Q: What does r2SCAN+U give for Al1 Ca3 Fe1 Hf2 O12 Si1 (No. 122)?
A: The unit-cell volume is 1958 Å³ and the number of formula units Z is 8.

Q: What does DFT (PBE) give for Al1 As1?
A: The unit-cell volume (Z = 4) is 188.0 Å³.

Q: What does r2SCAN+rVV10 give for Cu3 I4 Li1 (No. 215)?
A: The unit-cell volume (Z = 1) is 222.3 Å³.

Q: What does WC give for Cs1 Cu1 O1 (No. 63)?
A: The unit-cell volume is 305.1 Å³ and the number of atoms in the cell is 12.